Computed values

## Ca2MgTaO6 in P21/c
r²SCAN results
Ca-site Vzz: -1.69 ×10²¹ V/m²
(Vxx − Vyy)/Vzz at the Ca site: 0.33
absolute value of the nuclear quadrupole coupling constant of calcium: 1.67 MHz
highest-frequency Ca NQR line: 0.353 MHz
Mg-site Vzz: -0.33 ×10²¹ V/m²
(Vxx − Vyy)/Vzz at the Mg site: 0.87